Computed values

HSE06 hybrid DFT gives a Nb(Al) center in melt-quenched amorphous Al2HfO5 (site-averaged) (remark: this method missed its lab check; a learned potential made the glass) a vertical defect level above E_v, charge state +2 to +1 of 4.47 eV, a vertical (Franck–Condon) +2 → +1 transition level below the CBM of 1.26 eV, a vertical defect level above E_v, charge state +1 to +2 of 1.97 eV, a vertical (Franck–Condon) +1 → +2 transition level below the CBM of 3.77 eV, a vertical defect level above E_v, charge state +1 to 0 of 5.49 eV and a vertical (Franck–Condon) +1 → 0 transition level below the CBM of 0.24 eV.
HSE06 hybrid DFT predicts that Ge on Si's site in amorphous Si3N4 (mean over sites) (remark: this method missed its lab check in oxides; a learned potential made the glass; only 2 of 6 sites gave a value) has a vertical defect level above E_v, charge state -2 to -1 of 0.87 eV and a vertical (Franck–Condon) -2 → -1 transition level below the CBM of 3.42 eV.
HSE06 hybrid DFT gives a Ni(Ga) center in melt-quenched amorphous InGaZnO4 (site-averaged) (remark: this method missed its lab check; a learned potential made the glass) a vertical defect level above E_v, charge state +1 to 0 of 1.66 eV, a vertical (Franck–Condon) +1 → 0 transition level below the CBM of 1.02 eV, a vertical defect level above E_v, charge state -1 to 0 of 0.49 eV and a vertical (Franck–Condon) -1 → 0 transition level below the CBM of 2.20 eV.
HSE06 hybrid DFT predicts that a vanadium-on-Ta substitution in melt-quenched amorphous Ta2O5 (site-averaged) (remark: this method missed its lab check; a learned potential made the glass) has a vertical defect level above E_v, charge state -1 to -2 of 4.51 eV, a vertical (Franck–Condon) -1 → -2 transition level below the CBM of 0.37 eV, a vertical defect level above E_v, charge state -2 to -1 of 2.15 eV, a vertical (Franck–Condon) -2 → -1 transition level below the CBM of 2.74 eV, a vertical defect level above E_v, charge state -3 to -2 of 3.91 eV and a vertical (Franck–Condon) -3 → -2 transition level below the CBM of 0.98 eV.
HSE06 hybrid DFT gives a Ce(La) center in melt-quenched amorphous La2Si2O7 (site-averaged) (remark: this method missed its lab check; a learned potential made the glass; only 1 of 6 sites gave a value) a vertical defect level above E_v, charge state -1 to 0 of 4.61 eV and a vertical (Franck–Condon) -1 → 0 transition level below the CBM of 1.56 eV.